Computed values

## ScGa3C3 (P63/mmc)
DFT-r2SCAN results
unit cell volume: 169.0 Å³
number of formula units Z: 2

## ordered InP0.5As0.5 (P-4m2)
PET-OMAD-S (machine-learned potential) results
unit cell volume: 214.3 Å³
number of atoms in the cell: 8

## ordered Ga1.5Al0.5NAs (Cm)
DFT-HSE06 results
unit cell volume: 262.8 Å³
number of atoms in the cell: 16

## K2AgI2Br (Immm)
DFT-PBEsol results
unit cell volume (Z = 2): 421.7 Å³

## Y3AlO6 (R3)
SevenNet-0 (machine-learned potential) results
unit cell volume (hexagonal axes): 391.8 Å³
number of formula units Z: 3
volume per atom: 13.06 Å³

## MnPd2F6 (P-31m)
PBE0 results
unit cell volume (Z = 1): 121.3 Å³

## Ba3Al5 (P63/mmc)
DFT-r2SCAN results
unit cell volume: 481.9 Å³
number of formula units Z: 2

## TiTa3Co8 (P3m1)
DFT-PBEsol results
unit cell volume: 144.7 Å³
number of atoms in the cell: 12

## CV2 (P-3m1)
PET-MAD-S 1.6 (machine-learned potential) results
unit cell volume: 32.25 Å³
number of atoms in the cell: 3

## Zr7Zn (Fmm2)
DFT-PBEsol results
unit cell volume: 679.4 Å³
number of formula units Z: 4
volume per atom: 21.23 Å³

## Cs2NaMnClF5 (I4mm)
DFT-PBEsol results
unit cell volume: 384.9 Å³
number of atoms in the cell: 20

## lutetium orthoniobate (I41/amd)
DFT-PBE results
unit cell volume: 345.2 Å³
number of atoms in the cell: 24

## NiPt5Zn6 (P2/m)
DFT-r2SCAN results
unit cell volume (Z = 1): 165.4 Å³

## Sn5C3Ge2 (P3m1)
PET-MAD-S 1.6 (machine-learned potential) results
unit cell volume (Z = 1): 209.8 Å³
volume per atom: 20.98 Å³

## LaAg2Ga2 (I4/mmm)
SCAN+rVV10 results
unit cell volume (Z = 2): 205.2 Å³
volume per atom: 20.52 Å³

## BeZnS2 (Pmn21)
DFT-PBEsol results
unit cell volume (8 atoms): 132.4 Å³

## Cd3SeC3 (P-6m2)
optB88-vdW results
unit cell volume (7 atoms): 121.0 Å³

## Sc3Cu2Ga (P-3m1)
DFT-r2SCAN results
unit cell volume: 211.0 Å³
number of atoms in the cell: 12

## potassium metatantalate (R-3)
RPBE results
unit cell volume (hexagonal axes): 485.5 Å³
number of atoms in the cell: 30

## Cu3PSe4 (P-43m)
r²SCAN+SOC results
unit cell volume (8 atoms): 164.1 Å³

## Y4Sb2PBi (P4/mmm)
PET-OMat-S (machine-learned potential) results
unit cell volume: 229.5 Å³
number of atoms in the cell: 8

## Cu2Mg(PO4)2 (P21/c)
r²SCAN+U results
unit cell volume (26 atoms): 312.5 Å³
volume per atom: 12.02 Å³

## α-cristobalite GeO2 (P41212)
DFT-PBE results
unit cell volume: 189.8 Å³
number of formula units Z: 4
volume per atom: 15.82 Å³

## Mg4Au3Sb (I4/mmm)
DFT-HSE06 results
unit cell volume: 307.2 Å³
number of atoms in the cell: 16
volume per atom: 19.20 Å³